Compound; Space group; Functional; Result
AgCs₂F₄; Cmce, No. 64; GGA-PBE; conventional cell volume (28 atoms) 635.6 Å³
ordered TiSi₀.₅Sn₀.₅; I4̄m2, No. 119; optPBE-vdW; "unit cell volume (8 atoms) 138.5 Å³; volume per atom 17.31 Å³"
HfCdN₂; R3̄m, No. 166; AM05; volume of the unit cell (hexagonal axes, Z = 3) 149.3 Å³
Al₂Ga₄As₅P; Cm, No. 8; GFN1-xTB (tight binding); "volume of the conventional unit cell 550.1 Å³; number of atoms in the cell 24"
Li2ZnSiO4; Pmn21; HSE; "unit cell volume 162.1 Å³; number of formula units Z 2"
VNa₂Cl₄; Cmmm, No. 65; r²SCAN+U; cell volume (Z = 2) 335.9 Å³
Ga₂PtLa₅; Pbam, No. 55; r²SCAN; "volume of the unit cell (16 atoms) 481.3 Å³; volume per atom 30.08 Å³"
zinc-blende aluminum phosphide; F4̄3m, No. 216; PET-OMat-S+D3(BJ) (machine-learned potential); volume of the unit cell (8 atoms) 162.1 Å³
Ni₄Pd₃; R3m, No. 160; PET-OMat-S (machine-learned potential); volume of the unit cell (hexagonal axes, Z = 3) 271.2 Å³
YZr2RhPt2Zn3; Amm2; r²SCAN; unit-cell volume (18 atoms) 321.3 Å³
ordered CaHg₀.₅Zn₁.₅O₃; P3m1, No. 156; DFT-LDA; unit cell volume (12 atoms) 166.4 Å³
ordered Si₁.₂₅Ge₁.₇₅P₄; P1, No. 1; PET-OMAD-S (machine-learned potential); "unit cell volume 559.6 Å³; number of atoms in the cell 28"
ZnIrHfMg; F4̄3m, No. 216; GGA-PBEsol; "volume of the unit cell (16 atoms) 260.6 Å³; volume per atom 16.28 Å³"
K2HfO3; Pmc21; r²SCAN0; volume of the unit cell (24 atoms) 466.1 Å³
K₂CeP₂O₈; I4₁/amd, No. 141; optB88-vdW; "conventional cell volume (Z = 4) 843.4 Å³; volume per atom 16.22 Å³"
AlIn₇Mg₄; P3̄m1, No. 164; r²SCAN; "cell volume V 281.6 Å³; number of formula units Z 1"
ditantalum silicide (Ta₂Si); I4/mcm, No. 140; GGA-PBE; "conventional cell volume (12 atoms) 194.1 Å³; volume per atom 16.18 Å³"
GeB2ZrS3O3; P1; r²SCAN+rVV10; "unit cell volume 170.5 Å³; number of formula units Z 1"
Mn2AlN3; P-3m1; r²SCAN+rVV10; "conventional cell volume 53.52 Å³; number of formula units Z 1"
IrPtCa₂O₆; C2/m, No. 12; r²SCAN; volume of the conventional unit cell (20 atoms) 227.4 Å³
Ni₂PtCoFe₄; P4/mmm, No. 123; GGA-PBE; "unit cell volume 98.11 Å³; number of atoms in the cell 8"
GaAgGeSe₄; I4̄, No. 82; r²SCAN; unit cell volume (14 atoms) 364.8 Å³
AuCs₃O₃; C2/m, No. 12; HSE; "unit-cell volume 696.6 Å³; number of formula units Z 4"
Rh₂Nb; Fd3̄m, No. 227; HSE12; volume of the conventional unit cell (Z = 8) 362.8 Å³